First-principles data

With DFT-r2SCAN, we obtain for Ti₂Zn₅Sn (Pbam) an imaginary part of the interband dielectric function at 3 eV of 10 and an imaginary part of the interband dielectric function at 5 eV of 17.

With DFT-r2SCAN, we obtain for Li₂Ca₃N₆ (Pmma) an imaginary part of the interband dielectric function at 3 eV of 0.53 and an imaginary part of the interband dielectric function at 5 eV of 0.93.

With DFT-r2SCAN, we obtain for Y₄Rh₃Ga (Pmm2) an imaginary part of the interband dielectric function at 3 eV of 14 and an imaginary part of the interband dielectric function at 5 eV of 6.0.

With DFT-r2SCAN, we obtain for Ni₂Pd (I4/mmm) an imaginary part of the interband dielectric function at 3 eV of 11 and an imaginary part of the interband dielectric function at 5 eV of 5.3.

Calculations on Nb₂RuIr (P4/mmm) with DFT-r2SCAN yield an imaginary part of the interband dielectric function at 0.5 eV of 44, an imaginary part of the interband dielectric function at 0.75 eV of 16, an imaginary part of the interband dielectric function at 1 eV of 11, an imaginary part of the interband dielectric function at 1.25 eV of 9.2, an imaginary part of the interband dielectric function at 1.5 eV of 12 and an imaginary part of the interband dielectric function at 2 eV of 36.

Calculations on BaHf₄S₈ (R3̄m) with r2SCAN+rVV10 yield an imaginary part of the interband dielectric function at 3 eV of 9.3 and an imaginary part of the interband dielectric function at 5 eV of 2.9.

With DFT-r2SCAN, we obtain for Y₃Cu₄Au₂ (C2/m) an imaginary part of the interband dielectric function at 3 eV of 8.9 and an imaginary part of the interband dielectric function at 5 eV of 4.1.

Calculations on PdPtSi (P-62m) with DFT-r2SCAN yield an imaginary part of the interband dielectric function at 3 eV of 14 and an imaginary part of the interband dielectric function at 5 eV of 8.1.

With DFT-r2SCAN, we obtain for Ni₆Cu₂N (Fm3̄m) an imaginary part of the interband dielectric function at 3 eV of 12 and an imaginary part of the interband dielectric function at 5 eV of 8.2.

With DFT-r2SCAN, we obtain for Ni₂Rh₂Zn₃ (C2/m) an imaginary part of the interband dielectric function at 3 eV of 10 and an imaginary part of the interband dielectric function at 5 eV of 8.2.

Calculations on Zr₃Pd (Cmcm) with DFT-r2SCAN yield an imaginary part of the interband dielectric function at 0.5 eV of 71, an imaginary part of the interband dielectric function at 0.75 eV of 58, an imaginary part of the interband dielectric function at 1 eV of 49, an imaginary part of the interband dielectric function at 1.25 eV of 45, an imaginary part of the interband dielectric function at 1.5 eV of 36 and an imaginary part of the interband dielectric function at 2 eV of 26.

With DFT-r2SCAN, we obtain for Ca2RhGe (Amm2) an imaginary part of the interband dielectric function at 0.5 eV of 23, an imaginary part of the interband dielectric function at 0.75 eV of 11, an imaginary part of the interband dielectric function at 1 eV of 13, an imaginary part of the interband dielectric function at 1.25 eV of 18, an imaginary part of the interband dielectric function at 1.5 eV of 25 and an imaginary part of the interband dielectric function at 2 eV of 16.

With DFT-r2SCAN, we obtain for Sc6AgAu5 (Cmmm) an imaginary part of the interband dielectric function at 3 eV of 7.8 and an imaginary part of the interband dielectric function at 5 eV of 7.5.

With DFT-r2SCAN, we obtain for Ca₂YAl₉ (R3̄m) an imaginary part of the interband dielectric function at 0.5 eV of 100, an imaginary part of the interband dielectric function at 0.75 eV of 78, an imaginary part of the interband dielectric function at 1 eV of 65, an imaginary part of the interband dielectric function at 1.25 eV of 46, an imaginary part of the interband dielectric function at 1.5 eV of 41 and an imaginary part of the interband dielectric function at 2 eV of 27.

Calculations on MgIr₂Al₂ (P4/mbm) with DFT-r2SCAN yield an imaginary part of the interband dielectric function at 3 eV of 6.1 and an imaginary part of the interband dielectric function at 5 eV of 9.0.

With DFT-r2SCAN, we obtain for Ba2ScCmO6 (Fm-3m) an imaginary part of the interband dielectric function at 0.75 eV of 0.47, an imaginary part of the interband dielectric function at 1 eV of 0.69 and an imaginary part of the interband dielectric function at 1.25 eV of 1.8.

With DFT-r2SCAN, we obtain for YNiGe3 (I4mm) an imaginary part of the interband dielectric function at 0.5 eV of 47, an imaginary part of the interband dielectric function at 0.75 eV of 46, an imaginary part of the interband dielectric function at 1 eV of 40, an imaginary part of the interband dielectric function at 1.25 eV of 34, an imaginary part of the interband dielectric function at 1.5 eV of 37 and an imaginary part of the interband dielectric function at 2 eV of 27.

With DFT-r2SCAN, we obtain for IrInSb (F4̄3m) an imaginary part of the interband dielectric function at 3 eV of 9.9 and an imaginary part of the interband dielectric function at 5 eV of 8.3.

With DFT-r2SCAN, we obtain for Y₄InC₂Bi (P6̄m2) an imaginary part of the interband dielectric function at 3 eV of 7.0 and an imaginary part of the interband dielectric function at 5 eV of 8.4.

With DFT-r2SCAN, we obtain for Zr2RhAl (Amm2) an imaginary part of the interband dielectric function at 0.5 eV of 57, an imaginary part of the interband dielectric function at 0.75 eV of 74, an imaginary part of the interband dielectric function at 1 eV of 48, an imaginary part of the interband dielectric function at 1.25 eV of 36, an imaginary part of the interband dielectric function at 1.5 eV of 30 and an imaginary part of the interband dielectric function at 2 eV of 23.

With DFT-r2SCAN, we obtain for MoRh₆Ir₂ (C2/m) an imaginary part of the interband dielectric function at 0.5 eV of 267, an imaginary part of the interband dielectric function at 0.75 eV of 142, an imaginary part of the interband dielectric function at 1 eV of 91, an imaginary part of the interband dielectric function at 1.25 eV of 70, an imaginary part of the interband dielectric function at 1.5 eV of 59 and an imaginary part of the interband dielectric function at 2 eV of 40.

Calculations on Zr₂Ni₃Al₅ (Cmc2₁) with DFT-r2SCAN yield an imaginary part of the interband dielectric function at 3 eV of 14 and an imaginary part of the interband dielectric function at 5 eV of 9.4.

With DFT-r2SCAN, we obtain for HoAu (Cmcm) an imaginary part of the interband dielectric function at 0.5 eV of 69, an imaginary part of the interband dielectric function at 0.75 eV of 52, an imaginary part of the interband dielectric function at 1 eV of 40, an imaginary part of the interband dielectric function at 1.25 eV of 35, an imaginary part of the interband dielectric function at 1.5 eV of 23 and an imaginary part of the interband dielectric function at 2 eV of 14.

With r2SCAN+rVV10, we obtain for HgTaS₂ (R3̄m) an imaginary part of the interband dielectric function at 0.5 eV of 4.3, an imaginary part of the interband dielectric function at 0.75 eV of 5.5, an imaginary part of the interband dielectric function at 1 eV of 6.9, an imaginary part of the interband dielectric function at 1.25 eV of 12, an imaginary part of the interband dielectric function at 1.5 eV of 12 and an imaginary part of the interband dielectric function at 2 eV of 12.

With DFT-r2SCAN, we obtain for Mn₄ZnSiC₂ (P6̄m2) an imaginary part of the interband dielectric function at 3 eV of 14 and an imaginary part of the interband dielectric function at 5 eV of 11.

With DFT-r2SCAN, we obtain for Ni₄Zn₅Ga (C2/m) an imaginary part of the interband dielectric function at 3 eV of 9.9 and an imaginary part of the interband dielectric function at 5 eV of 6.5.

With r2SCAN+rVV10, we obtain for HgAs₂ (C2/m) an imaginary part of the interband dielectric function at 0.5 eV of 7.0, an imaginary part of the interband dielectric function at 0.75 eV of 12, an imaginary part of the interband dielectric function at 1 eV of 16, an imaginary part of the interband dielectric function at 1.25 eV of 16, an imaginary part of the interband dielectric function at 1.5 eV of 18 and an imaginary part of the interband dielectric function at 2 eV of 21.

Calculations on Ti8RhPd3 (P4/mmm) with DFT-r2SCAN yield an imaginary part of the interband dielectric function at 0.5 eV of 56, an imaginary part of the interband dielectric function at 0.75 eV of 43, an imaginary part of the interband dielectric function at 1 eV of 37, an imaginary part of the interband dielectric function at 1.25 eV of 35, an imaginary part of the interband dielectric function at 1.5 eV of 35 and an imaginary part of the interband dielectric function at 2 eV of 29.

With r2SCAN+rVV10, we obtain for Cs2Mo3As3 (P-6m2) an imaginary part of the interband dielectric function at 0.5 eV of 6.4, an imaginary part of the interband dielectric function at 0.75 eV of 2.4, an imaginary part of the interband dielectric function at 1 eV of 2.6, an imaginary part of the interband dielectric function at 1.25 eV of 6.6, an imaginary part of the interband dielectric function at 1.5 eV of 6.7 and an imaginary part of the interband dielectric function at 2 eV of 12.

With DFT-r2SCAN, we obtain for LaAs₂P₃ (P2₁/m) an imaginary part of the interband dielectric function at 0.5 eV of 0.49, an imaginary part of the interband dielectric function at 0.75 eV of 0.98, an imaginary part of the interband dielectric function at 1 eV of 1.6, an imaginary part of the interband dielectric function at 1.25 eV of 2.9, an imaginary part of the interband dielectric function at 1.5 eV of 4.8 and an imaginary part of the interband dielectric function at 2 eV of 10.

Calculations on ScRhAuZn (I4̄m2) with DFT-r2SCAN yield an imaginary part of the interband dielectric function at 0.5 eV of 8.4, an imaginary part of the interband dielectric function at 0.75 eV of 15, an imaginary part of the interband dielectric function at 1 eV of 27, an imaginary part of the interband dielectric function at 1.25 eV of 33, an imaginary part of the interband dielectric function at 1.5 eV of 28 and an imaginary part of the interband dielectric function at 2 eV of 18.

Calculations on Y₃ZnGa₃Ge₂ (P6̄2m) with DFT-r2SCAN yield an imaginary part of the interband dielectric function at 0.5 eV of 33, an imaginary part of the interband dielectric function at 0.75 eV of 24, an imaginary part of the interband dielectric function at 1 eV of 50, an imaginary part of the interband dielectric function at 1.25 eV of 43, an imaginary part of the interband dielectric function at 1.5 eV of 40 and an imaginary part of the interband dielectric function at 2 eV of 24.